crystal, space group, case, functional, remark, effective mass of electrons [m0], experiment
boron nitride (BN), "Fmm2, No. 42", under 4 GPa pressure, rev-vdW-DF2, -, 0.45, -
molybdenum sulfide selenide (MoSeS), "C2/m, No. 12", "+2% biaxial strain parallel to (100), zero out-of-plane strain", r²SCAN+D3(BJ), -, 0.63, -
aluminum arsenide (AlAs), -, [001] axis strained uniaxially by +0.5%, DFT-PBEsol, doubtful, 0.31, "unstrained AlAs (zincblende, F-43m): electron mass = 0.35 m_e (X minimum)"
LiMnBi, "P4/nmm, No. 129", -, r²SCAN+rVV10, -, 1.40, -